Calculated properties

formula & space group & functional & result \\
\hline
TiVPd2Si4 & P4/mmm & PET-OMat-S (machine-learned potential) & volume of the conventional unit cell 111.0 Å³; number of formula units Z 1 \\
rubidium silver iron fluoride (Rb2AgFeF6) & Fm-3m, No. 225 & DFT-PBE & volume of the conventional unit cell 688.4 Å³; number of formula units Z 4; volume per atom 17.21 Å³ \\
Ti4InN2S & Amm2, No. 38 & DFT-PBEsol & cell volume 206.6 Å³; number of formula units Z 2 \\
Ni3Cu2 & R-3m & MACE-MPA-0 (machine-learned potential) & unit cell volume (hexagonal axes, 15 atoms) 169.2 Å³; volume per atom 11.28 Å³ \\